Computed values

orthorhombic Ba4AsBr5 [No. 71] by DFT (PBEsol) => conventional cell volume (Z = 2) 776.3 Å³
Mn5HgS2Te4 [P3m1] by PET-OMat-S (machine-learned potential) (remark: not the ground state) => conventional cell volume (12 atoms) 350.5 Å³, volume per atom 29.21 Å³
tetragonal Ti2NbRh3 intermetallic [No. 123] by r2SCAN meta-GGA => conventional cell volume 90.18 Å³, number of atoms in the cell 6, volume per atom 15.03 Å³
NiCoSi [F-43m] by DFT-LDA => conventional cell volume (Z = 4) 143.2 Å³
triclinic lanthanum copper manganese sulfide La4Cu6MnS10 [No. 2] by PBE+U => conventional cell volume 412.6 Å³, number of formula units Z 1, volume per atom 19.65 Å³
monoclinic GdBi17Te17Se18S [No. 8] by r²SCAN+rVV10 => conventional cell volume 3479 Å³, number of atoms in the cell 108, volume per atom 32.21 Å³
monoclinic In6AsSb5 [No. 6] by DFT (PBEsol) => conventional cell volume 402.6 Å³, number of formula units Z 1
Pt3Hg2 [P-3m1] by HISS => conventional cell volume 84.80 Å³, number of atoms in the cell 5
tetragonal ordered Zr1.5Ti0.5Cu [No. 123] by r2SCAN meta-GGA => conventional cell volume 109.7 Å³, number of atoms in the cell 6, volume per atom 18.29 Å³
La6GaAs [P4/mmm] by DFT (PBE) => conventional cell volume 235.8 Å³, number of atoms in the cell 8, volume per atom 29.48 Å³
rhombohedral Sc4HfCN4 [No. 166] by r2SCAN meta-GGA => conventional cell volume (hexagonal axes, Z = 3) 354.6 Å³
trigonal GeNF [No. 164] by vdW-DF-cx => conventional cell volume 80.04 Å³, number of formula units Z 2
rhombohedral Hf2MoAl3 intermetallic [No. 166] by AM05 => conventional cell volume (hexagonal axes, Z = 3) 308.9 Å³
rhombohedral Zn2SnSiO6 [No. 146] by rigid-ion Morse (force field) => conventional cell volume (hexagonal axes, 30 atoms) 295.9 Å³
Hf5Zr2N2 [C2/m] by PET-OMat-S (machine-learned potential) => conventional cell volume 328.8 Å³, number of formula units Z 2
rhombohedral scandium chloride [No. 148] by optB86b-vdW => conventional cell volume (hexagonal axes, 24 atoms) 611.5 Å³
InAlN2 [I-42d] by DFT-LDA => conventional cell volume 199.4 Å³, number of formula units Z 4, volume per atom 12.47 Å³
La2GaN3 [C2/c] by HSE06 hybrid DFT => conventional cell volume 742.1 Å³, number of formula units Z 8
rhombohedral Ge4TeSe3 [No. 160] by r²SCAN+rVV10 => conventional cell volume (hexagonal axes) 587.3 Å³, number of formula units Z 3
In2Ga4PSb3As2 [Pm] by DFT-LDA => conventional cell volume 315.3 Å³, number of formula units Z 1
trigonal Mg3Hg3Se2Te4 [No. 156] by HSE06 hybrid DFT => conventional cell volume 384.2 Å³, number of formula units Z 1
Ca2LaRu [Pnma] by r2SCAN meta-GGA => conventional cell volume 500.2 Å³, number of atoms in the cell 16
tetragonal Ir2RhCu intermetallic [No. 99] by DFT (PBEsol) => conventional cell volume 53.26 Å³, number of formula units Z 1
monoclinic hafnium zirconium tin sulfide Hf2ZrSnS8 [No. 10] by PBE+D3(BJ) => conventional cell volume (Z = 1) 263.2 Å³
MgCoGe [P4/nmm] by r2SCAN meta-GGA => conventional cell volume 90.96 Å³, number of atoms in the cell 6
tetragonal lanthanum rhodium zinc silicide LaRh2ZnSi [No. 129] by r2SCAN meta-GGA => conventional cell volume (10 atoms) 178.8 Å³
MnFe [Cmmm] by r2SCAN meta-GGA (remark: doubtful: it relaxed to a cell whose proportions differ from the given one's by over 8%) => conventional cell volume (Z = 6) 152.8 Å³
hexagonal Ta4B2N3 [No. 187] by DFT (PBE) => conventional cell volume 93.51 Å³, number of atoms in the cell 9, volume per atom 10.39 Å³
tetragonal ZrAu2AsP [No. 129] by r²SCAN+rVV10 => conventional cell volume 185.6 Å³, number of atoms in the cell 10
orthorhombic barium zinc chloride BaZnCl4 [No. 52] by r2SCAN meta-GGA => conventional cell volume (Z = 4) 691.4 Å³, volume per atom 28.81 Å³
tetragonal hafnium titanium oxide Hf3TiO8 [No. 115] by DFT (PBEsol) => conventional cell volume 126.3 Å³, number of formula units Z 1, volume per atom 10.52 Å³
Ni5Au [P4/mmm] by DFT-LDA => conventional cell volume (6 atoms) 67.69 Å³